DFT results

At the PET-OMat-S (machine-learned potential) level, Li2BiSbS4 in Pmma, orthorhombic shows a cell volume V of 347.6 Å³, a number of formula units Z of 2 and a volume per atom of 21.73 Å³. At the r2SCAN level, Y4SnN3 in P6_3/mmc, hexagonal shows a cell volume V (Z = 2) of 282.2 Å³. According to r²SCAN+rVV10, Rb2BaNp2S7 in I4/mmm has a cell volume V (24 atoms) of 711.6 Å³. At the PBEsol level, NaCl-type SnAs shows a cell volume V of 186.1 Å³ and a number of formula units Z of 4. At the PBE level, NaYGeO4 in Cmcm, orthorhombic shows a cell volume V (28 atoms) of 388.1 Å³. At the vdW-DF3-opt2 level, La2Ge3Te5Se3S2 in Pmn2_1, orthorhombic shows a cell volume V of 806.4 Å³ and a number of formula units Z of 2. According to PET-OMAD-S (machine-learned potential), Na6Sn2S7 in C2/c, monoclinic has a cell volume V of 1464 Å³ and a number of atoms in the cell of 60. According to MACE-MPA-0 (machine-learned potential), FeCo2Ni3 in P4mm has a cell volume V (Z = 1) of 66.75 Å³ and a volume per atom of 11.12 Å³. At the HSE06+D3 level, CH4N2Se in P-42_1m, tetragonal shows a cell volume V (Z = 2) of 220.4 Å³. At the LDA level, Re4Os5B in P-6m2 shows a cell volume V (10 atoms) of 132.0 Å³. At the r2SCAN level, RbBaSi4 in C2221 shows a cell volume V (24 atoms) of 615.8 Å³. According to PBE, GePbCSn in P3m1, trigonal has a cell volume V of 92.57 Å³, a number of atoms in the cell of 4 and a volume per atom of 23.14 Å³.